* cesium yttrium sulfide (CsYS2) (space group R-3m, no. 166): PBEsol cell volume V (hexagonal axes) 334.6 Å³, number of formula units Z 3, volume per atom 27.88 Å³
* palladium indium fluoride (PdIn2F5) (space group P4/mmm, no. 123): r2SCAN cell volume V (Z = 1) 149.4 Å³, volume per atom 18.67 Å³
* aluminum oxide (Al2O3) (space group P3121, no. 152): rigid-ion Morse (force field) cell volume V 141.9 Å³, number of formula units Z 3
* Ag-Cu compound Ag9Cu (space group Pmmm, no. 47): GFN1-xTB (tight binding) cell volume V 184.8 Å³, number of atoms in the cell 10
* strontium nickel tantalum oxide (Sr2NiTaO6) (space group Fm-3m, no. 225): LDA+U cell volume V (40 atoms) 464.0 Å³
* aluminum ruthenium oxide (Al2RuO5) (space group C2/c, no. 15): r2SCAN cell volume V (32 atoms) 295.4 Å³, volume per atom 9.230 Å³
* Bi1 In1 O1 S2 (space group P4/nmm, no. 129): r²SCAN+rVV10 cell volume V 196.7 Å³, number of formula units Z 2
* Ta-Pd compound TaPd (space group P4/nmm, no. 129): r2SCAN cell volume V (4 atoms) 65.56 Å³